Computed values

According to DFT-r2SCAN, ZnCa5O6 (C2/m) has an average frequency weighted by the Ca partial VDOS of 247 1/cm, an average frequency weighted by the Zn partial VDOS of 98 1/cm and an average frequency weighted by the O partial VDOS of 347 1/cm.
At the DFT-r2SCAN level, Ga7S10 (R32) shows an average frequency weighted by the Ga partial VDOS of 179 1/cm and an average frequency weighted by the S partial VDOS of 261 1/cm.
According to r2SCAN+U, GeVO4 (I41md) has an average frequency weighted by the Ge partial VDOS of 270 1/cm, an average frequency weighted by the V partial VDOS of 312 1/cm and an average frequency weighted by the O partial VDOS of 497 1/cm.
At the DFT-r2SCAN level, Al2BaSb2O7 (R32) shows an average frequency weighted by the Ba partial VDOS of 84 1/cm, an average frequency weighted by the Al partial VDOS of 484 1/cm, an average frequency weighted by the Sb partial VDOS of 167 1/cm and an average frequency weighted by the O partial VDOS of 445 1/cm.
According to DFT-r2SCAN, RuBi6O12 (P-1) has a phonon band centre of 259 1/cm, a first-moment Debye temperature of 496 K, a maximum phonon gap of 31 1/cm, a zero-point energy of 48.1 meV atom⁻¹ and a specific isochoric heat capacity cv at T = 298 K of 0.261 J/g·K.
According to DFT-r2SCAN, xenotime-type lutetium arsenate has an average frequency weighted by the Lu partial VDOS of 137 1/cm, an average frequency weighted by the As partial VDOS of 344 1/cm and an average frequency weighted by the O partial VDOS of 468 1/cm.
According to r2SCAN+rVV10, Tl2SnCl6 (thallium hexachlorostannate) (Fm-3m) has an average frequency weighted by the Tl partial VDOS of 31 1/cm, an average frequency weighted by the Sn partial VDOS of 159 1/cm and an average frequency weighted by the Cl partial VDOS of 164 1/cm.
According to r2SCAN+rVV10, AlCrS3 (Cmc21) has an average frequency weighted by the Al partial VDOS of 335 1/cm, an average frequency weighted by the Cr partial VDOS of 229 1/cm and an average frequency weighted by the S partial VDOS of 271 1/cm.
At the DFT-r2SCAN level, Al8Mn4La (I4/mmm) shows an average frequency weighted by the La partial VDOS of 121 1/cm, an average frequency weighted by the Mn partial VDOS of 205 1/cm and an average frequency weighted by the Al partial VDOS of 253 1/cm.
According to DFT-r2SCAN, Ba3P6O6N8 (P-3) has an average frequency weighted by the Ba partial VDOS of 97 1/cm, an average frequency weighted by the P partial VDOS of 595 1/cm, an average frequency weighted by the O partial VDOS of 489 1/cm and an average frequency weighted by the N partial VDOS of 662 1/cm.